Calculated properties

With r2SCAN + SOC, we obtain for Sn2NaKF6 (R3, #146) a valence-band spin splitting Δv of 1 meV, a conduction-band spin splitting of 0.00 meV and a spin-splitting coefficient α for conduction electrons of 0.14 eV Å.
Calculations on Ca4P2Te (Fd-3m, #227) with r2SCAN + SOC yield a valence-band spin splitting Δv of 0.00 meV, a valence-band spin-splitting coefficient α of 0.00 eV Å, a conduction-band spin splitting of 0.00 meV and a spin-splitting coefficient α for conduction electrons of 0.00 eV Å.
With r2SCAN + SOC, we obtain for C6H18N4O6 (P2_1/c, #14) a valence-band spin splitting Δv of 0.00 meV, a valence-band spin-splitting coefficient α of 0.00 eV Å, a conduction-band spin splitting of 0.00 meV and a spin-splitting coefficient α for conduction electrons of 0.00 eV Å.
Calculations on Cr2ScKO8 (P-3m1, #164) with r2SCAN + SOC yield a valence-band spin splitting Δv of 0.00 meV, a valence-band spin-splitting coefficient α of 0.00 eV Å, a conduction-band spin splitting of 0.00 meV and a spin-splitting coefficient α for conduction electrons of 0.00 eV Å.
With r2SCAN + SOC, we obtain for InO3H3 (R-3, #148) a valence-band spin splitting Δv of 0.00 meV, a valence-band spin-splitting coefficient α of 0.00 eV Å, a conduction-band spin splitting of 0.00 meV and a spin-splitting coefficient α for conduction electrons of 0.00 eV Å.
Calculations on C17H11N3 (P-1) with r2SCAN + SOC yield a valence-band spin splitting Δv of 0.00 meV, a valence-band spin-splitting coefficient α of 0.00 eV Å, a conduction-band spin splitting of 0.00 meV and a spin-splitting coefficient α for conduction electrons of 0.00 eV Å.
Calculations on CaSr3O4 (Cmmm, #65) with r2SCAN + SOC yield a valence-band spin splitting Δv of 0.00 meV, a valence-band spin-splitting coefficient α of 0.00 eV Å, a conduction-band spin splitting of 0.00 meV and a spin-splitting coefficient α for conduction electrons of 0.00 eV Å.
Calculations on ZnNa2Ge2Se6 (I4/mcm, #140) with r2SCAN + SOC yield a valence-band spin splitting Δv of 0.00 meV, a valence-band spin-splitting coefficient α of 0.00 eV Å, a conduction-band spin splitting of 0.00 meV and a spin-splitting coefficient α for conduction electrons of 0.00 eV Å.
Calculations on Cd3Li2Br8 (C2/m, #12) with r2SCAN + SOC yield a valence-band spin splitting Δv of 0.00 meV, a valence-band spin-splitting coefficient α of 0.00 eV Å, a conduction-band spin splitting of 0.00 meV and a spin-splitting coefficient α for conduction electrons of 0.00 eV Å.
With r2SCAN + SOC, we obtain for PbBa4O5 (I4, #79) a valence-band spin splitting Δv of 0.00 meV, a conduction-band spin splitting of 0.00 meV and a spin-splitting coefficient α for conduction electrons of 0.10 eV Å.
Calculations on Sn3TiO8 (Immm, #71) with r2SCAN + SOC yield a valence-band spin splitting Δv of 0.00 meV, a valence-band spin-splitting coefficient α of 0.00 eV Å, a conduction-band spin splitting of 0.00 meV and a spin-splitting coefficient α for conduction electrons of 0.00 eV Å.
Calculations on CdMgSe2 (Pmc2_1, #26) with r2SCAN + SOC yield a valence-band spin splitting Δv of 0.00 meV, a valence-band spin-splitting coefficient α of 0.12 eV Å and a conduction-band spin splitting of 0.00 meV.
Calculations on MgSe2O6F2 (P-3, #147) with r2SCAN + SOC yield a valence-band spin splitting Δv of 0.00 meV, a valence-band spin-splitting coefficient α of 0.00 eV Å, a conduction-band spin splitting of 0.00 meV and a spin-splitting coefficient α for conduction electrons of 0.00 eV Å.
With r2SCAN + SOC, we obtain for Ti6Sr2O11N2 (Cm, #8) a valence-band spin splitting Δv of 4 meV and a conduction-band spin splitting of 0.00 meV.
With r2SCAN + SOC, we obtain for cubic double perovskite BiYBa2O6 a valence-band spin splitting Δv of 0.00 meV, a valence-band spin-splitting coefficient α of 0.00 eV Å, a conduction-band spin splitting of 0.00 meV and a spin-splitting coefficient α for conduction electrons of 0.00 eV Å.
Calculations on C21H14NOP (P21) with r2SCAN + SOC yield a valence-band spin splitting Δv of 0.00 meV and a conduction-band spin splitting of 0.00 meV.
Calculations on Sr2Hf3O8 (C2/m) with r2SCAN + SOC yield a valence-band spin splitting Δv of 0.00 meV, a valence-band spin-splitting coefficient α of 0.00 eV Å, a conduction-band spin splitting of 0.00 meV and a spin-splitting coefficient α for conduction electrons of 0.00 eV Å.
With r2SCAN + SOC, we obtain for Fr3Hg2Cl7 (I4/mmm) a valence-band spin splitting Δv of 0.00 meV, a valence-band spin-splitting coefficient α of 0.00 eV Å, a conduction-band spin splitting of 0.00 meV and a spin-splitting coefficient α for conduction electrons of 0.00 eV Å.
Calculations on Zr2AgF11 (Ibam, #72) with r2SCAN + SOC yield a valence-band spin splitting Δv of 0.00 meV, a valence-band spin-splitting coefficient α of 0.00 eV Å, a conduction-band spin splitting of 0.00 meV and a spin-splitting coefficient α for conduction electrons of 0.00 eV Å.
With r2SCAN + SOC, we obtain for Al3TlK2F12 (R-3m, #166) a valence-band spin splitting Δv of 0.00 meV, a valence-band spin-splitting coefficient α of 0.00 eV Å, a conduction-band spin splitting of 0.00 meV and a spin-splitting coefficient α for conduction electrons of 0.00 eV Å.
Calculations on crocoite (CrPbO4) with r2SCAN + SOC yield a valence-band spin splitting Δv of 0.00 meV, a valence-band spin-splitting coefficient α of 0.00 eV Å, a conduction-band spin splitting of 0.00 meV and a spin-splitting coefficient α for conduction electrons of 0.00 eV Å.
With r2SCAN + SOC, we obtain for CaH4P2O4 (C2/c, #15) a valence-band spin splitting Δv of 0.00 meV, a valence-band spin-splitting coefficient α of 0.00 eV Å, a conduction-band spin splitting of 0.00 meV and a spin-splitting coefficient α for conduction electrons of 0.00 eV Å.
Calculations on CaCTeO5 (Pbca) with r2SCAN + SOC yield a valence-band spin splitting Δv of 0.00 meV, a valence-band spin-splitting coefficient α of 0.00 eV Å, a conduction-band spin splitting of 0.00 meV and a spin-splitting coefficient α for conduction electrons of 0.00 eV Å.
With r2SCAN + SOC, we obtain for LiKBr2 (Cmcm, #63) a valence-band spin splitting Δv of 0.00 meV, a valence-band spin-splitting coefficient α of 0.00 eV Å, a conduction-band spin splitting of 0.00 meV and a spin-splitting coefficient α for conduction electrons of 0.00 eV Å.
With r2SCAN + SOC, we obtain for Ca2CuP (P21/m) a valence-band spin splitting Δv of 0.00 meV, a valence-band spin-splitting coefficient α of 0.00 eV Å, a conduction-band spin splitting of 0.00 meV and a spin-splitting coefficient α for conduction electrons of 0.00 eV Å.
With r2SCAN + SOC, we obtain for HfKF5 (Immm, #71) a valence-band spin splitting Δv of 0.00 meV, a valence-band spin-splitting coefficient α of 0.00 eV Å, a conduction-band spin splitting of 0.00 meV and a spin-splitting coefficient α for conduction electrons of 0.00 eV Å.
With r2SCAN + SOC, we obtain for BaNa2As4 (C2/c, #15) a valence-band spin splitting Δv of 0.00 meV, a valence-band spin-splitting coefficient α of 0.00 eV Å, a conduction-band spin splitting of 0.00 meV and a spin-splitting coefficient α for conduction electrons of 0.00 eV Å.
Calculations on SnRb6Cl8 (R-3, #148) with r2SCAN + SOC yield a valence-band spin splitting Δv of 0.00 meV, a valence-band spin-splitting coefficient α of 0.00 eV Å, a conduction-band spin splitting of 0.00 meV and a spin-splitting coefficient α for conduction electrons of 0.00 eV Å.
With r2SCAN + SOC, we obtain for C18H9Cl2N3O3 (P-1, #2) a valence-band spin splitting Δv of 0.00 meV, a valence-band spin-splitting coefficient α of 0.00 eV Å, a conduction-band spin splitting of 0.00 meV and a spin-splitting coefficient α for conduction electrons of 0.00 eV Å.
Calculations on C3H9Cl4SSb (C2/c, #15) with r2SCAN + SOC yield a valence-band spin splitting Δv of 0.00 meV, a valence-band spin-splitting coefficient α of 0.00 eV Å, a conduction-band spin splitting of 0.00 meV and a spin-splitting coefficient α for conduction electrons of 0.00 eV Å.
Calculations on TiBi3Ag3S8 (R-3m, #166) with r2SCAN + SOC yield a valence-band spin splitting Δv of 0.00 meV, a valence-band spin-splitting coefficient α of 0.00 eV Å, a conduction-band spin splitting of 0.00 meV and a spin-splitting coefficient α for conduction electrons of 0.00 eV Å.
Calculations on Rb2Ge3P3 (C2/m) with r2SCAN + SOC yield a valence-band spin splitting Δv of 0.00 meV, a valence-band spin-splitting coefficient α of 0.00 eV Å, a conduction-band spin splitting of 0.00 meV and a spin-splitting coefficient α for conduction electrons of 0.00 eV Å.